Computed values

Cd5ZnSe2Te4 in P3m1 | PBEsol | calculated smallest direct gap 0.262 eV
cubic Ga6InSr12 in Im-3, No. 204 | r²SCAN | magnetisation 0.059 T | spin polarisation at Fermi level 47 %
orthorhombic Au5PdCa6 in Cmmm, No. 65 | r²SCAN | wavelength (dip in reflectance) 600 nm | reflectance (dip in reflectance) 52 %
triclinic MgSb6S8I4 in P-1, No. 2 | r2SCAN+rVV10 | energy above hull 0.0 meV/atom | cohesive energy 3.08 eV/atom | density 4.68 g/cm³ | formation energy with spin-orbit coupling -0.491 eV/atom
Eu in Cmme, (001) surface | r2SCAN+rVV10 | work function 2.90 eV [experimental value: Eu (bcc, Im-3m): work function = 2.5 eV]
monoclinic CoK2I4 in P2_1/m, No. 11 | r2SCAN+U+rVV10 | mean Bader basin volume (K) 23.2 Å³ | mean Bader basin volume (Co) 15.2 Å³ | mean Bader basin volume (I) 54.2 Å³
orthorhombic NpPtMg2O8 in Cmmm, No. 65 | r²SCAN | electrons per atom (filled shells, O 2p) 4.8 | band centre from the Fermi level (filled shells, O 2p) -2.95 eV
monoclinic AlGa3Mg2O8 in C2/m, No. 12, neutral vacant magnesium site, 28-atom cell, μi = μi(pure element) | r²SCAN | formation energy 9.41 eV
hexagonal Ni3La7 in P6_3mc, No. 186 | r²SCAN | states at the Fermi level 0.95 per eV per atom
monoclinic SnPd2Si in P2_1/m, No. 11 | r²SCAN | elastic constant (C11) 181 GPa | elastic constant (C12) 113 GPa | elastic constant (C13) 98.8 GPa | elastic constant (C22) 141 GPa | elastic constant (C23) 106 GPa | elastic constant (C33) 143 GPa
monoclinic TiInCu3Te4 in P2_1/m, No. 11, vacant titanium site, in the growth limit that most favours this defect | r2SCAN+rVV10 with HSE06 band edges (remark: further charges may be stable; By its imaginary polar vibration the perfect crystal would distort at 0 K, and these numbers are for the undistorted form) | formation energy with Fermi level at valence band top (charge +2) 1.93 eV | formation energy with Fermi level at valence band top (charge +1) 1.79 eV | formation energy with Fermi level at valence band top (charge 0) 1.61 eV | formation energy with Fermi level at valence band top (charge -1) 1.97 eV | formation energy with Fermi level at valence band top (charge -2) 2.21 eV | formation energy with Fermi level at valence band top (charge -3) 3.03 eV
ZrTi3Mn2 in P4/mmm | r²SCAN | mean spins within spheres (Mn) 1.18 μB
double perovskite WNiSr2O6 in I4/m, No. 87, (001) face, a half-occupied layer of Sr2O2 termination above NiWO4, from the bulk band edges | r2SCAN+U | surface electron affinity 0.48 eV
Sc2OS in R-3m | SevenNet-l3i5 (machine-learned potential) | volume 14.0 Å³/atom
AgCuPO4 in I-4, at 300 K | r²SCAN | frequency below which heat is carried in 100 nm grains (50%) 60 cm-1 | frequency below which heat is carried in 100 nm grains (90%) 202 cm-1
KTaO3/Sr0.5Ca0.5ZrO3 on Ca0.5Pb0.5ZrO3(001) | a dielectric-dependent hybrid + spin-orbit coupling | hole barrier from the first layer into the second 0.503 eV | calculated first layer's gap 3.605 eV | calculated second layer's gap 5.993 eV
monoclinic Mo8WNb2 in C2/m, No. 12 | r²SCAN | shear modulus 117 GPa | Young's modulus 304 GPa | Poisson ratio 0.30 | density 10.7 g/cm³ | hydrostatic bulk modulus 258 GPa | universal anisotropy index 0.29
1T-SnSe2 in P-3m1, No. 164, under 1 GPa pressure | rVV10 | lowest optical phonon at the zone centre (negative if imaginary) 123.9 cm⁻¹
tetragonal ZnMnSc2C in P4/mmm, No. 123 | r²SCAN | states at the Fermi level per eV per atom of its element (Sc 3d) 0.72 | states at the Fermi level per eV per atom of its element (Mn 3d) 0.49 | states at the Fermi level per eV per atom of its element (Zn 3d) 0.016 | states at the Fermi level per eV per atom of its element (C 2p) 0.082
aluminate sodalite Al6Ca4O12Te | HSE06 | calculated band gap 4.19 eV
CeSi3N5 in P212121 | r²SCAN | bulk modulus 173 GPa
trigonal TiVCrN3 in P3m1, No. 156 | r²SCAN (remark: not the ground state) | density of states within about 0.2 eV of the Fermi level 0.497 states/eV per atom | spin polarisation near the Fermi level 41.70 % | largest spin moment on one atom 2.356 μB
monoclinic C5H9Cl5MoNO2 in P2_1, No. 4 | r2SCAN+rVV10 | bulk over shear modulus 1.91 | longitudinal sound speed 3.25 km/s | transverse sound speed 1.81 km/s | mean sound speed 2.01 km/s | Debye temperature 255 K | minimum lattice thermal conductivity 0.69 W/(m K)
a-ZrO2–crystalline MoTa interface, with 2 interfacial O atoms per nm² | r2SCAN with HSE06 band edges (remark: a learned potential made the glass; doubtful) | hole barrier 3.97 eV